First-principles data

formula & space group & case & theory & remark & result \\
\hline
Ni12Pt2Si7 & P-6 & - & r²SCAN & - & closest Ni–Si contact distance 2.24 Å; closest Pt–Si contact distance 2.64 Å \\
FeGaRh6 & #12 & - & r²SCAN & - & elastic stiffness constant C46 6.7 GPa \\
Ga4LaRh & #51 & - & r²SCAN & - & ρλ along the worst axis 50.7 ×10⁻¹⁶ Ω m² \\
Nb2IrC & R-3m & - & a learned potential, on a structure that the potential relaxed and DFT didn't & - & volume after relaxation with a machine-learning interatomic potential instead of DFT 13.78 Å3/atom; formation energy from a machine-learning potential on its own relaxed structure without DFT relaxation -0.518 eV/atom; machine-learned force field energy above the hull of competing phases (MLFF-optimised geometry, not optimised by DFT) 152 meV/atom \\
thortveitite-type Ge2O7Sc2 & - & -0.75% biaxial strain in the (100) plane & HSE & - & lowest optical-branch frequency at the BZ center (negative for an imaginary mode) 50.53 cm-1 \\
β-In0.25Ga1.75O3–β-Al0.25Ga1.75O3 heterointerface on β-In0.25Ga1.75O3(010) & - & - & a dielectric-dependent hybrid+SOC & this method failed a lab check: barrier for holes & valence band offset E_v(β-In0.25Ga1.75O3) − E_v(β-Al0.25Ga1.75O3) -0.104 eV \\
InMoO4(010) surface & #65 & 13.6 Å film & r²SCAN & - & surface energy σ 0.78 J/m² \\
AsCaNSr2 & #74 & electron transport & HSE06+SOC & - & maximum S²σ/τ at room temperature 2.0 ×10¹⁰ W/(m K² s); maximum S²σ/τ at 600 K 7.6 ×10¹⁰ W/(m K² s); maximum S²σ/τ at 900 K 17 ×10¹⁰ W/(m K² s) \\